{"compound": "carbon dioxide", "space_group": "R-3m", "system": "at a pressure of 0.5 GPa", "method": "HSE06+D3", "remark": "doubtful: two programs disagree under rVV10", "lattice constant c [Å]": 5.366, "change in volume [%]": -6.273}
{"compound": "Na₄SnSi₂Se₆", "space_group": "C2", "method": "DFT-r2SCAN", "mean electron mass [electron masses]": 0.64}